Q: What does r²SCAN with HSE06 band edges give for Cu on Zr's site in ZrO2 (P42/nmc)?
A: The (−/2−) thermodynamic transition level above the valence band edge is 2.04 eV, the (−/2−) thermodynamic transition level below the conduction band edge is 3.66 eV, the (2−/3−) thermodynamic transition level above the valence band edge is 3.76 eV and the (2−/3−) thermodynamic transition level below the conduction band edge is 1.95 eV.

Q: What does r²SCAN+rVV10 give for Ca(N3)2·2H2O (P21/c)?
A: The phonon cut-off frequency ν_max is 3361 cm⁻¹, the highest LO phonon frequency at Γ is 3361 cm⁻¹, the phonon band centre is 887 cm⁻¹, the Debye temperature from the mean phonon frequency is 1701 K, the width of the largest phonon bandgap is 803 cm⁻¹ and the zero-point energy (ZPE) is 164.9 meV/atom.

Q: What does r²SCAN give for Cr1 Mg6 S8 (Fm-3m, no. 225)?
A: The Cr 3d orbital occupancy per atom is 4.7, the centre of gravity of the occupied Cr 3d states with respect to the Fermi energy is -1.47 eV, the S 3p orbital occupancy per atom is 5.2 and the centre of gravity of the occupied S 3p states with respect to the Fermi energy is -2.07 eV.

Task: estimate the r²SCAN result for PdRuO4 (Cmmm).
Answer: color coordinate L* 73, a* value -6, CIE b* -5 and metric chroma C*ab 8

Q: What does r²SCAN give for Ag1 F8 Rb3 (P63mc, no. 186)?
A: The net magnetization is 0.0 Bohr magnetons per atom.

Task: estimate the r²SCAN result for Ag2 Mo3 O16 Te3 (C2, no. 5).
Answer: highest frozen-ion linear electro-optic coefficient 1.59 pm/V

Task: estimate the GGA-PBEsol result for Rh4 Y1 Zn1 Zr2 (R-3m, no. 166).
Answer: E_form -0.7 eV per atom

Q: What does r²SCAN with HSE06 band edges give for crystalline Hf on an a-ZrO2 substrate, with 7 O/nm² at the interface (remark: a learned potential made the glass; doubtful)?
A: The p-type SBH is 4.399 eV.